| Formula | Space group | Method | Result |
|---|---|---|---|
| Au₅Al | P6̄2m, hexagonal | PET-OMat-S (machine-learned potential) | cell volume (6 atoms) 104.9 Å³ |
| CsICl6 | R-3 | DFT-r2SCAN | cell volume (hexagonal axes) 750.4 Å³; number of atoms in the cell 24 |